r2SCAN+U run on Y3MoO6 [R-3] finished: m*_DOS (electrons) = 0.53 m0, CB effective density of states at 300 K = 9.6e+18 cm^-3, ΔE to next CB (same spin) = 0.15 eV, density of states effective mass of holes = 16 m0, 300 K effective density of valence-band states NV = 1.6e+21 cm^-3, separation of the two highest valence bands in the VBM spin channel = 0.12 eV
r²SCAN run on HfB12 [Fm-3m], (001) surface, 11.0 Å film finished: mean NN distance = 1.743 Å, distance between the top and bottom atomic planes of the slab = 9.713 Å, separation of the closest pair of atoms = 1.637 Å
r2SCAN+rVV10 run on monoclinic GaInZnTe2Se2 [C2, No. 5] finished: mean Bader atomic volume of zinc = 16.1 Å³, mean Bader atomic volume of indium = 22.5 Å³, mean Bader atomic volume of gallium = 16.2 Å³, mean Bader atomic volume of tellurium = 39.7 Å³, mean Bader atomic volume of selenium = 33.5 Å³
r²SCAN run on orthorhombic WV4TiB2 [Amm2, No. 38] finished: V/N = 11.9 Å3/atom
HSE06 with r2SCAN's spin-orbit shift run on CH on WSi2N4 finished: calculated band gap Eg of the bottom layer = 2.73 eV, calculated band gap Eg of the top layer = 4.32 eV
HSE06+D3 run on tetragonal GeSi7 [I-42m, No. 121] finished: formation energy from the elements = 0.01 eV/atom
r²SCAN run on lithiotantite (Ta3LiO8) finished: minimum optical phonon frequency ω_min at the Γ point (imaginary modes negative) = 48.78 cm-1, mean high-frequency relative permittivity = 4.692, long-wavelength refractive index n∞ averaged over polarisation directions = 2.166
r²SCAN run on amorphous SiO2/largely crystalline HfO2 with an oxide layer of 50% Lu and 50% Mg (remark: a learned potential made the glass) finished: Vt shift = -0.289 V, thickness increase = 1.991 Å, (E − E_crystalline oxide) per cation = 0.167 eV
r2SCAN+rVV10 run on rhombohedral SnCdLi2Br6 [R3, No. 146] finished: minimum lithium–bromine bond distance d_min = 2.64 Å, minimum cadmium–bromine bond distance d_min = 2.74 Å, minimum tin–bromine bond distance d_min = 2.93 Å
HSE06 run on HF [Cmcm] finished: calculated minimum direct band gap = 9.77 eV, bandgap calculated with spin–orbit coupling (SOC) = 9.77 eV
r2SCAN+rVV10 run on K2CeUS4 [P2/m] finished: average net Bader charge per K atom = 0.80 e, average net Bader charge per Ce atom = 1.84 e, average net Bader charge per U atom = 1.95 e, average net Bader charge per S atom = -1.35 e
r2SCAN+rVV10 run on tetragonal WO3(001)/cubic GaP(100) interface finished: d_min (film–substrate) = 1.88 Å, interfacial dipole energy = 0.11 eV